[r²SCAN] MgMnSeTe (Pmm2): unit-cell volume = 115.6 Å³, number of formula units Z = 1, volume per atom = 28.89 Å³
[r2SCAN+U] Cd2Ga3CrO8 (R-3m): unit-cell volume (hexagonal axes) = 480.1 Å³, number of atoms in the cell = 42
[MACE-MPA-0 (machine-learned potential)] Mg4SeTe3 (P-4m2): unit-cell volume = 258.3 Å³, number of formula units Z = 1
[SOGGA11] In4Al3Sb7 (R3m): unit-cell volume (hexagonal axes, Z = 3) = 1384 Å³, volume per atom = 32.95 Å³